Simulation summary

A neutral Ga vacancy in tetragonal Ga₃AlP₄ (I-42m) (Wyckoff position 4d at (0, 0.5, 0.25), in the Ga-rich limit) was studied in DFT-r2SCAN, where its unrelaxed E_form equals 4.87 eV and its ΔM_tot equals 3 μB.

orthorhombic Tb₃Cu₄Sn₄ (Immm) was studied in DFT-r2SCAN, where its D(EF) with spin-orbit interaction equals 0.19 per eV per atom.

Within vdW-DF3-opt2, orthorhombic Ti₆Mn₃TlSn₂ (Cmmm) is found to have a DOS within ~0.4 eV of EF of 0.824 states/eV per atom.

orthorhombic Zr₃RhPt₂In₂Al (Amm2) was studied in DFT-r2SCAN, where its minimum Rh–Al interatomic distance equals 2.48 Å, its minimum Pt–Al interatomic distance equals 2.67 Å, its minimum Rh–In interatomic distance equals 2.72 Å and its minimum Zr–Pt interatomic distance equals 2.77 Å.

Within DFT-r2SCAN, Mn2Au8Al (C2/m) is found to have a calculated electronic band gap Eg with SOC included of 0.00 eV.

tetragonal Zr₃TiRh₂ (P4mm) was studied in DFT-r2SCAN, where its bare conduction-electron plasma energy Ep equals 3.70 eV, its lowest principal unscreened plasma frequency equals 3.02 eV, its energy of the lowest plasmon mode equals 11.98 eV, its −Re(ε)/Im(ε) at a wavelength of 633 nm equals 0.05, its absorptance averaged over the solar spectrum in the opaque limit equals 39 % and its luminous transmittance of a 10 nm thick film equals 17 %.

triclinic PbHg₃₀Be₈TcSe₄₀ (P1) was studied in r2SCAN+rVV10, where its E_f equals -0.34 eV/atom.

MnZr23N12 (Pmm2) was studied in DFT-r2SCAN, where its total magnetic moment per atom equals 0.00 μ_B/atom.